At the r²SCAN + SOC level, holes in Hf2MgO5 (Cmcm) shows a thermoelectric power (TEP) at 600 K with doping of 1e+18 per cubic centimetre of 720 μV/K, a thermoelectric power (TEP) at 600 K with doping of 1e+19 per cubic centimetre of 522 μV/K, a thermoelectric power (TEP) at 600 K with doping of 1e+20 per cubic centimetre of 325 μV/K and a thermoelectric power (TEP) at 600 K with doping of 1e+21 per cubic centimetre of 146 μV/K.
At the HSE06 + SOC level, holes in α-stannous selenide (Pnma) shows a thermoelectric power (TEP) at 600 K with doping of 1e+18 per cubic centimetre of 586 μV/K, a thermoelectric power (TEP) at 600 K with doping of 1e+19 per cubic centimetre of 389 μV/K, a thermoelectric power (TEP) at 600 K with doping of 1e+20 per cubic centimetre of 204 μV/K and a thermoelectric power (TEP) at 600 K with doping of 1e+21 per cubic centimetre of 62 μV/K.
According to HSE06 + SOC, holes in BiInO3 (Pcca) has a thermoelectric power (TEP) at 600 K with doping of 1e+18 per cubic centimetre of 774 μV/K, a thermoelectric power (TEP) at 600 K with doping of 1e+19 per cubic centimetre of 575 μV/K, a thermoelectric power (TEP) at 600 K with doping of 1e+20 per cubic centimetre of 378 μV/K and a thermoelectric power (TEP) at 600 K with doping of 1e+21 per cubic centimetre of 185 μV/K.
According to HSE06 + SOC, holes in Rh3YC (Pm-3m) has a thermoelectric power (TEP) at 600 K with doping of 1e+18 per cubic centimetre of -14 μV/K, a thermoelectric power (TEP) at 600 K with doping of 1e+19 per cubic centimetre of -14 μV/K, a thermoelectric power (TEP) at 600 K with doping of 1e+20 per cubic centimetre of -12 μV/K and a thermoelectric power (TEP) at 600 K with doping of 1e+21 per cubic centimetre of 38 μV/K.
According to HSE06 + SOC, holes in Rh3YSi2 (P6/mmm) has a thermoelectric power (TEP) at 600 K with doping of 1e+18 per cubic centimetre of -4 μV/K, a thermoelectric power (TEP) at 600 K with doping of 1e+19 per cubic centimetre of -4 μV/K, a thermoelectric power (TEP) at 600 K with doping of 1e+20 per cubic centimetre of -4 μV/K and a thermoelectric power (TEP) at 600 K with doping of 1e+21 per cubic centimetre of -1 μV/K.
At the r²SCAN + SOC level, electrons in α-gallium sesquioxide shows a thermoelectric power (TEP) at 600 K with doping of 1e+18 per cubic centimetre of -407 μV/K, a thermoelectric power (TEP) at 600 K with doping of 1e+19 per cubic centimetre of -217 μV/K and a thermoelectric power (TEP) at 600 K with doping of 1e+20 per cubic centimetre of -72 μV/K.
According to r²SCAN + SOC, holes in Sc2Ca2Si2O (I4/mmm) (remark: The undoped crystal's own electrons and holes change the coefficient by 10 μV/K or more up to 10²⁰ per cm³ at 300 K, up to 10²⁰ at 600 K and up to 10²¹ at 900 K, and the second set's often at heavier doping and lower temperature too. Those values, of which some even have their sign reversed, hang on the overlap, and on giving electrons and holes the same relaxation time. r2SCAN can close a real gap) has a thermoelectric power (TEP) at 600 K with doping of 1e+18 per cubic centimetre of -15 μV/K, a thermoelectric power (TEP) at 600 K with doping of 1e+19 per cubic centimetre of -14 μV/K, a thermoelectric power (TEP) at 600 K with doping of 1e+20 per cubic centimetre of -5 μV/K and a thermoelectric power (TEP) at 600 K with doping of 1e+21 per cubic centimetre of 33 μV/K.
At the HSE06 + SOC level, holes in olivine-type magnesium thioaluminate shows a thermoelectric power (TEP) at 600 K with doping of 1e+18 per cubic centimetre of 752 μV/K, a thermoelectric power (TEP) at 600 K with doping of 1e+19 per cubic centimetre of 554 μV/K, a thermoelectric power (TEP) at 600 K with doping of 1e+20 per cubic centimetre of 357 μV/K and a thermoelectric power (TEP) at 600 K with doping of 1e+21 per cubic centimetre of 168 μV/K.
According to r²SCAN + SOC, holes in AgHg2BSe4 (I-4) (remark: The undoped crystal's own electrons and holes change the coefficient by 10 μV/K or more up to 10¹⁸ per cm³ at 300 K, up to 10¹⁹ at 600 K and up to 10²⁰ at 900 K, and the second set's often at heavier doping and lower temperature too. Those values, of which some even have their sign reversed, hang on the gap, and on giving electrons and holes the same relaxation time. r2SCAN usually makes a gap too narrow. HSE06 gives these bands a gap of 0.59 eV) has a thermoelectric power (TEP) at 600 K with doping of 1e+18 per cubic centimetre of -82 μV/K, a thermoelectric power (TEP) at 600 K with doping of 1e+19 per cubic centimetre of 145 μV/K, a thermoelectric power (TEP) at 600 K with doping of 1e+20 per cubic centimetre of 268 μV/K and a thermoelectric power (TEP) at 600 K with doping of 1e+21 per cubic centimetre of 136 μV/K.
According to HSE06 + SOC, electrons in Li6UO6 (hexalithium uranate) (R-3m) (remark: The electrons are so heavy that they may hop rather than move in bands, which the calculation assumes) has a thermoelectric power (TEP) at 600 K with doping of 1e+18 per cubic centimetre of -814 μV/K, a thermoelectric power (TEP) at 600 K with doping of 1e+19 per cubic centimetre of -615 μV/K, a thermoelectric power (TEP) at 600 K with doping of 1e+20 per cubic centimetre of -416 μV/K and a thermoelectric power (TEP) at 600 K with doping of 1e+21 per cubic centimetre of -212 μV/K.
At the HSE06 + SOC level, holes in LaTaON2 (lanthanum tantalum oxynitride) (Fmmm) shows a thermoelectric power (TEP) at 600 K with doping of 1e+18 per cubic centimetre of 711 μV/K, a thermoelectric power (TEP) at 600 K with doping of 1e+19 per cubic centimetre of 512 μV/K, a thermoelectric power (TEP) at 600 K with doping of 1e+20 per cubic centimetre of 315 μV/K and a thermoelectric power (TEP) at 600 K with doping of 1e+21 per cubic centimetre of 132 μV/K.
At the r²SCAN + SOC level, holes in HfS2 (P21/m) shows a thermoelectric power (TEP) at 600 K with doping of 1e+18 per cubic centimetre of 655 μV/K, a thermoelectric power (TEP) at 600 K with doping of 1e+19 per cubic centimetre of 458 μV/K, a thermoelectric power (TEP) at 600 K with doping of 1e+20 per cubic centimetre of 271 μV/K and a thermoelectric power (TEP) at 600 K with doping of 1e+21 per cubic centimetre of 130 μV/K.